Simulation summary

According to r2SCAN, CaZnNI (Cmcm) (temperature: 300) has a proportion of heat-carrying phonon scattering due to four-phonon interactions in an r2SCAN BTE calculation at 300 K of 16 % and a Λ at κ_cum/κL = 0.5 (r2SCAN phonon BTE, 300 K) of 25.7 nm.

According to r2SCAN, TaAlO4 (I41md, tetragonal) (temperature: 300) has a proportion of heat-carrying phonon scattering due to four-phonon interactions in an r2SCAN BTE calculation at 300 K of 5 % and a Λ at κ_cum/κL = 0.5 (r2SCAN phonon BTE, 300 K) of 40.1 nm.

According to r2SCAN, IrPS (Pca21) (temperature: 300) has a proportion of heat-carrying phonon scattering due to four-phonon interactions in an r2SCAN BTE calculation at 300 K of 2 % and a Λ at κ_cum/κL = 0.5 (r2SCAN phonon BTE, 300 K) of 264.5 nm.

According to r2SCAN, TiO2-II (temperature: 300) has a proportion of heat-carrying phonon scattering due to four-phonon interactions in an r2SCAN BTE calculation at 300 K of 7 % and a Λ at κ_cum/κL = 0.5 (r2SCAN phonon BTE, 300 K) of 21.5 nm.

At the r2SCAN level, Sm2Ge2O7 (P21/c) (temperature: 300) shows a proportion of heat-carrying phonon scattering due to four-phonon interactions in an r2SCAN BTE calculation at 300 K of 5 % and a Λ at κ_cum/κL = 0.5 (r2SCAN phonon BTE, 300 K) of 16.2 nm.